First-principles data

We ran PET-OMAD-S (machine-learned potential) on O₆Sc₂SrZr [P-3m1] and found that its lowest zone-center optical phonon frequency (negative if imaginary) is 67.30 cm⁻¹, its linear CTE α_avg (300 K) is 7.801 ppm/K, its Grüneisen parameter at 300 K is 1.370, its molar heat capacity at constant pressure and 300 K is 200.2 J/(mol K) and its entropy at 298.15 K is 209.3 J/(mol K). When AuPd₂Te₃ [P-3m1] is calculated with r²SCAN, the energy above hull (E_hull) is 66 meV atom⁻¹, the cohesive energy (E_coh) is 3.30 eV atom⁻¹, the density of states at the Fermi level is 0.37 per eV per atom, the unrenormalized Sommerfeld coefficient γ_0 is 5.16 mJ/(mol K²), the ρ is 9.28 g/cm³ and the DFT+SOC formation energy is -0.212 eV atom⁻¹. We ran r²SCAN on Ca₂InO₆Os [P2₁/c] and found that its C_V,m at 50 K is 28 J/(mol K), its C_V,m at 100 K is 84 J/(mol K), its C_V,m at 200 K is 160 J/(mol K), its C_V,m at 298 K is 198 J/(mol K), its C_V,m at 600 K is 234 J/(mol K) and its C_V,m at 1000 K is 243 J/(mol K). We ran PBEsol+DMFT on FeHf₃ [Cmcm] (+2% biaxial strain in the (001) plane) and found that its γ is 11.240 mJ/(mol K²). We ran r²SCAN on Au₆CaY₅ [Cmmm] and found that its energy above hull (E_hull) is 35 meV atom⁻¹, its cohesive energy (E_coh) is 4.51 eV atom⁻¹, its density of states at the Fermi level is 0.54 per eV per atom, its unrenormalized Sommerfeld coefficient γ_0 is 15.4 mJ/(mol K²), its ρ is 9.99 g/cm³ and its DFT+SOC formation energy is -0.933 eV atom⁻¹. We ran r²SCAN on Ga₃Pt₄SiY₂ [P-4m2] and found that its energy above hull (E_hull) is 33 meV atom⁻¹, its cohesive energy (E_coh) is 5.48 eV atom⁻¹, its density of states at the Fermi level is 0.29 per eV per atom, its unrenormalized Sommerfeld coefficient γ_0 is 6.9 mJ/(mol K²), its ρ is 11.04 g/cm³ and its DFT+SOC formation energy is -1.048 eV atom⁻¹. We ran r²SCAN, harmonic on Pd4AuB [C2/m] and found that its upper edge divided by lower edge of the lowest-frequency gap in the r2SCAN phonon spectrum (set to 1 without a gap) is 1.13, its r2SCAN zero-point vibrational energy is 35.8 meV atom⁻¹ and its r2SCAN vibrational entropy at 298 K is 207.6 J/(mol K). We ran r²SCAN on La5Ge2C2 [Pbam] and found that its energy above hull (E_hull) is 0.0 meV atom⁻¹, its cohesive energy (E_coh) is 5.39 eV atom⁻¹, its density of states at the Fermi level is 0.18 per eV per atom, its unrenormalized Sommerfeld coefficient γ_0 is 3.69 mJ/(mol K²) and its ρ is 6.20 g/cm³. We ran r²SCAN on Li₆O₆Pa [R-3m] and found that its energy above hull (E_hull) is 17 meV atom⁻¹, its cohesive energy (E_coh) is 4.99 eV atom⁻¹, its density of states at the Fermi level is 0.20 per eV per atom, its unrenormalized Sommerfeld coefficient γ_0 is 6.1 mJ/(mol K²), its ρ is 4.02 g/cm³ and its DFT+SOC formation energy is -2.486 eV atom⁻¹. We ran r²SCAN on TiW [Fd-3m] and found that its energy above hull (E_hull) is 36 meV atom⁻¹, its cohesive energy (E_coh) is 6.34 eV atom⁻¹, its density of states at the Fermi level is 1.38 per eV per atom, its unrenormalized Sommerfeld coefficient γ_0 is 6.52 mJ/(mol K²), its ρ is 11.93 g/cm³ and its DFT+SOC formation energy is -0.003 eV atom⁻¹. We ran r²SCAN on AlCa₂Zn [Fm-3m] and found that its energy above hull (E_hull) is 64 meV atom⁻¹, its cohesive energy (E_coh) is 2.53 eV atom⁻¹, its density of states at the Fermi level is 0.53 per eV per atom, its unrenormalized Sommerfeld coefficient γ_0 is 5.04 mJ/(mol K²) and its ρ is 2.84 g/cm³. We ran r²SCAN, harmonic, at constant volume on Fe₁₃Ge₃ [Pm-3m] and found that its isochoric heat capacity at 298 K from r2SCAN harmonic lattice dynamics is 366 J/(mol K). We ran PBEsol+DMFT on VRuPdAu [Pmmm] and found that its γ is 16.404 mJ/(mol K²). When B₃₅Fe₆₅ amorphous alloy is calculated with r²SCAN (remark: a learned potential made the glass), the phonon contribution to the entropy at 300 K is 2.55 k_B per atom and the phonon zero-point energy is 60.1 meV atom⁻¹. We ran r²SCAN+rVV10 on In4As3Se [I-42m] and found that its energy above hull (E_hull) is 104 meV atom⁻¹, its cohesive energy (E_coh) is 3.14 eV atom⁻¹, its density of states at the Fermi level is 0.27 per eV per atom, its unrenormalized Sommerfeld coefficient γ_0 is 5.04 mJ/(mol K²) and its ρ is 5.37 g/cm³. We ran r²SCAN on CuGa₅Y [P4/mmm] and found that its energy above hull (E_hull) is 55 meV atom⁻¹, its cohesive energy (E_coh) is 3.51 eV atom⁻¹, its density of states at the Fermi level is 0.34 per eV per atom, its unrenormalized Sommerfeld coefficient γ_0 is 5.67 mJ/(mol K²) and its ρ is 6.65 g/cm³.